Computed values

crystal	symmetry	case	method	remark	result
monoclinic LaAs2	No. 14	As vacancy (V_{As}), 4e site at (0.46, 0.15, 0.67), most favorable growth conditions for the defect	r2SCAN+rVV10 with HSE06 band edges	further charges may be stable	formation energy in the +1 charge state with the Fermi level at the valence band maximum 1.69 eV; formation energy in the 0 charge state with the Fermi level at the valence band maximum 2.07 eV
monoclinic IrRhLa4Se2	No. 10	-	r2SCAN+rVV10	metallic, and in good metals electrons carry most of the heat	Pugh's ratio B/G 2.33; longitudinal wave velocity 3.92 km s⁻¹; shear wave velocity 2.05 km s⁻¹; Debye sound velocity vD 2.29 km s⁻¹; ΘD 226 K; κ_min 0.49 W m⁻¹ K⁻¹
OsSbTe	P21/c	electrons	HSE06 + spin-orbit coupling	-	maximum PF/τ at 300 K with a Seebeck coefficient of at least 100 μV/K in magnitude 5.4 ×10¹⁰ W/(m K² s)
tetragonal Zn2PrPN4	No. 121	-	r²SCAN	-	hole effective mass mh* in the (001) plane 0.90 mₑ; hole effective mass along c 0.83 mₑ
B2 CoTi (111) surface	-	terminated by a half layer of Co over Ti	r²SCAN	-	surface relaxation Δz of the outer Co atoms (relative to the slab center, outward positive) -0.51 angstrom
orthorhombic SnZn2SeSCl4	No. 25	-	r2SCAN+rVV10	-	calculated bandgap energy 1.2 eV
trigonal ZnBaSbH	No. 156	-	MACE-MPA-0+D3(BJ) (machine-learned potential)	-	shear modulus (VRH average) 31.76 GPa; VRH Young's modulus 77.42 GPa; elastic modulus C11 105.5 GPa; elastic modulus C12 32.41 GPa; elastic modulus C13 24.49 GPa; elastic modulus C33 58.45 GPa
film of BaSnO3 (110) [Pm-3m] on CuInSe2 (110) [I-42d]	-	-	r2SCAN+rVV10	-	work of separation W_sep 1.29 J m-2; shortest interfacial contact distance 2.21 angstrom; interface dipole (ID) -0.449 eV
CdHfO3	R-3	+1.6% biaxial strain in the (10-10) plane	PBEsol	without LO-TO splitting	maximum zone-center phonon frequency (no LO-TO splitting) 631 1/cm
cubic Ru2Tm2O7	No. 227	-	r²SCAN	-	Weiss constant θ without 4f-electron moments -410 K
tetragonal Co2LaP2	No. 129	-	r²SCAN	-	free-carrier plasma energy without interband screening 3.79 eV; minimum unscreened plasma energy over polarizations 2.08 eV; position of the lowest plasmon resonance 16.25 eV; solar energy absorption of an opaque layer 50 %; luminous transmittance of a 10 nm thick film 32 %; bandwidth of hyperbolic dispersion 0.00 eV
rhombohedral Rb4V6O24Te3	No. 167	-	r²SCAN	-	average Bader charge of Rb 0.91 e; average Bader charge of V 2.25 e; average Bader charge of Te 2.87 e; average Bader charge of O -1.07 e